Calculated properties

| formula | symmetry | system | method | remark | result |
|---|---|---|---|---|---|
| amorphous Ge0.2Sb0.22Te0.27Se0.31 | - | - | r2SCAN+rVV10 | a learned potential made the glass | mass density (ρ) 5.300 g/cm^3; Young's modulus of elasticity 22.203 GPa; mean coordination number ⟨r⟩ 2.710; average nearest-neighbor bond length 2.663 Å; per-atom formation energy -0.081 eV atom⁻¹ |
| monoclinic MoSrF7 | P2_1 | - | r2SCAN+U | - | B/G 2.13; longitudinal wave velocity 4.62 km s⁻¹; S-wave velocity VS 2.48 km s⁻¹; Debye sound velocity vD 2.77 km s⁻¹; ΘD 352 K; minimum lattice thermal conductivity 0.97 W/mK |
| trigonal NiGeTeO6 | P-31c | - | HSE06 | - | highest magnetic moment on any atom 1.77 μ_B; magnetic polarization J 0.00 T; magnetic energy difference ΔE = E_other − EFM (lowest-energy other order) -5 meV per magnetic atom |
| hexagonal PbAgAc | P6_3mc | - | r2SCAN | - | Fermi-level density of states g(EF) in the presence of SOC 0.12 per eV per atom |
| orthorhombic calcium iridate (CaIrO3) | Pnma | - | r2SCAN | - | DOS(EF) 0.32 per eV per atom |
| BaLa2Ge2S8 | Cc | - | r2SCAN+rVV10 and r2SCAN | signs depend on the cell's orientation | piezoelectric constant d31 -5.3 pC/N; piezoelectric constant d32 4.6 pC/N; piezoelectric constant d33 -0.8 pC/N; piezoelectric constant d35 14.1 pC/N |
| orthorhombic Zn2Ag10Ca | Fmmm | - | r2SCAN | metallic, and in good metals electrons carry most of the heat | Wiedemann–Franz electronic thermal conductivity at room temperature 85 W/mK; B/G 3.59; longitudinal wave velocity 3.74 km s⁻¹; S-wave velocity VS 1.68 km s⁻¹; Debye sound velocity vD 1.90 km s⁻¹; ΘD 215 K; minimum lattice thermal conductivity 0.57 W/mK |
| cubic Mg24Ho5(110) surface | I-43m | 2 Mg termination above HoMg2 | r2SCAN | - | directionally averaged tensile surface stress 0.3 N/m |
| hexagonal IrZr6P2 | P-62m | - | r2SCAN | - | elastic stiffness constant C11 221 GPa; elastic stiffness constant C12 93.3 GPa; elastic stiffness constant C13 109 GPa; elastic stiffness constant C33 199 GPa; elastic stiffness constant C44 83.1 GPa |
| Li3Tl | Fm-3m | - | r2SCAN | - | Tl 6s contribution to N(EF) in states per eV per Tl atom 0.037; Tl 6p contribution to N(EF) in states per eV per Tl atom 1.16 |
| In0.25Al0.3125Ga0.4375As/InP grown on InP(001) | - | - | HSE06+SOC | - | CBO (second layer relative to the first layer) -0.105 eV; VBO (first layer relative to the second layer) 0.380 eV; calculated band gap Eg of the first layer 1.110 eV; calculated band gap Eg of the second layer 1.384 eV |
| rhombohedral Ti3N(0001) surface | R-3c | 3 Ti termination above N | r2SCAN | - | work function Φ 4.56 eV |
| orthorhombic palladium(IV) fluoride (PdF4) | Cmce | - | HSE06 | - | calculated VBM–CBM gap 1.00 eV |
| tetragonal AgAu | P4/nmm | - | HSE06 | - | calculated VBM–CBM gap 0.00 eV |
| Y2ScInC | P4/mmm | - | r2SCAN | - | minimum Sc–C interatomic distance 2.29 Å; minimum Y–C interatomic distance 2.46 Å; minimum Y–In interatomic distance 3.36 Å |
| tetragonal silver aluminum diselenide (AgAlSe2) | P4_2/m | electron transport | HSE06+SOC | - | maximum power factor per unit relaxation time (PF/τ) at room temperature 9.6 ×10¹⁰ W/(m K² s); maximum power factor per unit relaxation time (PF/τ) at 600 K 28 ×10¹⁰ W/(m K² s); maximum power factor per unit relaxation time (PF/τ) at 900 K 51 ×10¹⁰ W/(m K² s) |
| tetragonal AuPt4Fe5 | P4/mmm | - | r2SCAN | - | site-resolved magnetic moment (Au) 0.06 μ_B |
| monoclinic V5Fe3O16 | P2 | - | r2SCAN+U | - | magnetic polarization J 0.15 T |
| CaNiGa4 | Cmcm | - | G0W0@r2SCAN | - | G0W0 electron lifetime at 2 eV 12.8 fs; inelastic mean free path (IMFP) of 2 eV electrons from G₀W₀ 8.7 nm; inelastic mean free path (IMFP) of 5 eV electrons from G₀W₀ 1.2 nm; G0W0 hole lifetime at 2 eV 7.2 fs; hole IMFP at 2 eV (G0W0) 1.2 nm |
| tetragonal FeMgGe | P4/nmm | - | r2SCAN | - | volume 16.0 Å³/atom |
| amorphous Ge78Pb22 oxide | - | - | r2SCAN+rVV10 | a learned potential made the glass; this method failed its lab check; its conductivities tend to be low | thermal conductivity at room temperature from Allen-Feldman theory 0.447 W/mK; α(300 K) 0.231 mm²/s |
| tetragonal Co8MnLaSi4 | I4/mcm | double counting: fixed, bands: pbesol, kelvin: 600 | PBEsol+DMFT at 600 K with a fixed double counting | - | DMFT magnetic-ion character of the band-edge states (lesser of the two edge values, 0 if there is no gap or a broad band defines it) 0.00 % |
| rhombohedral Al4NiZnO8 | R3m | 600 K | r2SCAN+U | - | phonon thermal conductivity along the a axis 3.6 W/mK; κph ∥ b 3.6 W/mK; κL along c 2.9 W/mK |
| monoclinic ZnAgBaF6 | C2 | - | r2SCAN | - | B/G 4.88; longitudinal wave velocity 3.89 km s⁻¹; S-wave velocity VS 1.56 km s⁻¹; Debye sound velocity vD 1.77 km s⁻¹; ΘD 206 K; minimum lattice thermal conductivity 0.60 W/mK |
| monoclinic W2Nb4Ge3C3 | C2/c | - | r2SCAN | - | (ρλ)_max (worst transport axis) 18.4 ×10⁻¹⁶ Ω m² |
| rhombohedral PbRhSrBa | R3m | - | PBEsol+DMFT | - | maximum dynamically screened moment of a d shell in the paramagnetic state 0.082 μ_B; largest instantaneous d-electron local moment 1.046 μ_B; quasiparticle mass enhancement factor m*/mb 1.063 |
| TiPdAu2 | Pmmn | (100) surface, 9.4 Å film | PBEsol+DMFT | - | maximum dynamically screened moment of a d shell in the paramagnetic state 0.546 μ_B; largest instantaneous d-electron local moment 1.712 μ_B; quasiparticle mass enhancement factor m*/mb 1.349 |
| monoclinic VYF7 | P2_1/c | - | r2SCAN+U | - | average atomic basin volume of yttrium from Bader analysis 11.8 Å^3; average atomic basin volume of vanadium from Bader analysis 6.4 Å^3; average atomic basin volume of fluorine from Bader analysis 14.4 Å^3 |
| hexagonal GaN (10-10) on top of ZnCl2 (110) | - | - | r2SCAN+rVV10 | - | ideal work of separation 0.92 J/m^2; shortest film–substrate distance 1.91 Å; dipole potential step across the interface -0.01 eV |
| LaNi4Rh | Cmmm | - | r2SCAN | - | calculated density 8.99 g/cm^3; energy relative to competing phases 6 meV atom⁻¹; energy of cohesion 4.96 eV atom⁻¹; density of states at the Fermi energy 0.77 per eV per atom |
| TiSi2-type Al2Ru | - | under biaxial strain of -3% in the (001) plane, other dimensions fixed | PET-MAD-S 1.6 (machine-learned potential) | - | wavenumber of the lowest-lying optical phonon at the Brillouin zone centre (negative if imaginary) 140.2 1/cm |
| NH4BAsO4F | Cc | - | r2SCAN+rVV10 | - | electron occupation of the 2p subshell per fluorine atom 5.6; occupied F 2p band center relative to the valence band maximum -3.04 eV |